Computed values

| Crystal | Space group | Method | Result |
|---|---|---|---|
| RbLi2RuCl8 | P-1 | r²SCAN+rVV10 | hole mass along the b-axis 0.69 mₑ; m_h* at 14° from [101] 14 mₑ |
| Mo4LaRb5O16 | P2/m | r2SCAN | effective mass of holes in the a direction 5.9 mₑ; hole mass along the b-axis 13 mₑ |
| MgS | R3m | r2SCAN | m_h* (ab plane) 3.4 mₑ; hole effective mass along the c axis 0.71 mₑ |
| Mn4SiO7TeCl2 | P21/m | r²SCAN+U+rVV10 | effective mass of holes in the a direction 22 mₑ |
| TiGe2O6 | C2/c | r2SCAN | hole mass along the b-axis 2.0 mₑ; hole effective mass along the c axis 2.6 mₑ; m_h* normal to the bc plane 22 mₑ |
| AlGaMgS4 | I-4 | r2SCAN | m_h* (ab plane) 3.5 mₑ; hole effective mass along the c axis 3.4 mₑ |
| Cs2PS5 | P-1 | r²SCAN+rVV10 | hole effective mass m_h* at 13° from the b* axis 1.9 mₑ; hole effective mass at 14° from the c axis 4.0 mₑ; hole effective mass m_h* at 5° from [100] 33 mₑ |
| PuBa2Rb3O6 | C2/m | r2SCAN | hole mass along the b-axis 4.9 mₑ; m_h* (7° from a*) 9.0 mₑ; hole effective mass at 7° from the c axis 31 mₑ |
| RhSr2O5 | Pnma | r2SCAN | hole effective mass along the c axis 8.0 mₑ; hole mass along the b-axis 16 mₑ; effective mass of holes in the a direction 21 mₑ |
| Li2WO3(TeO3) | P21/c | r2SCAN | m_h* (6° from a*) 1.1 mₑ; hole effective mass at 6° from the c axis 1.9 mₑ; hole mass along the b-axis 4.5 mₑ |
| Zr3PbO7 | P21/m | r2SCAN | hole mass along the b-axis 1.2 mₑ; effective mass of holes in the a direction 2.1 mₑ |
| N2H5BF4 | C2/c | r²SCAN+rVV10 | hole mass along the b-axis 3.6 mₑ; hole effective mass m_h* at 9° from [100] 15 mₑ |
| CrV2P3O12 | C2/c | r²SCAN+U | hole mass along the b-axis 9.7 mₑ; hole eff. mass (24° from ab-plane normal) 19 mₑ |
| Fe10O11F9 | P1 | r²SCAN+U | m_h* at 11° from [1−10] 0.41 mₑ; m_h* at 11° from [110] 5.4 mₑ |
| Ca2LiNaF6 | R3 | r2SCAN | m_h* (ab plane) 36 mₑ; hole effective mass along the c axis 14 mₑ |
| VMn2O5 | C2/c | r²SCAN+U | hole mass along the b-axis 2.5 mₑ; m_h* at 2° from [10−1] 3.1 mₑ; m_h* at 7° from [101] 3.7 mₑ |
| In2BeSe4 | I-42m | r²SCAN+rVV10 | m_h* (ab plane) 0.90 mₑ; hole effective mass along the c axis 0.74 mₑ |
| Ga2AgTlCl8 | R-3 | r²SCAN+rVV10 | m_h* (ab plane) 6.7 mₑ; hole effective mass along the c axis 18 mₑ |
| Nb3SIBr3Cl3 | P3m1 | r²SCAN+rVV10 | m_h* (ab plane) 7.1 mₑ; hole effective mass along the c axis 9.7 mₑ |
| IrLa2CaO6 | P21/c | r2SCAN | hole mass along the b-axis 2.9 mₑ; m_h* at 8° from [10−1] 5.3 mₑ; m_h* at 27° from [101] 13 mₑ |
| C14H12Cl2Cu2N6 | C2/c | r²SCAN+rVV10 | m_h* at 2° from [10−1] 24 mₑ; m_h* (28° from a*) 32 mₑ |
| Rb2SeO3 | P321 | r2SCAN | m_h* (ab plane) 7.2 mₑ; hole effective mass along the c axis 4.0 mₑ |
| KRb2Cs3H6 | C2/m | r²SCAN+rVV10 | m_h* at 25° from [10−1] 0.69 mₑ; hole mass along the b-axis 1.1 mₑ; m_h* at 16° from [101] 1.3 mₑ |
| Np2MnTl2Se6 | C2/m | r²SCAN+rVV10 | hole mass along the b-axis 1.1 mₑ; m_h* at 6° from [101] 1.5 mₑ; m_h* at 15° from [10−1] 7.5 mₑ |